- Al4SbAs3 (space group P-43m): DFT (PBE) unit cell volume 201.0 Å³, number of formula units Z 1
- Ca2SbTaO6 (space group P4/mmm): DFT (PBE) unit cell volume (10 atoms) 143.3 Å³, volume per atom 14.33 Å³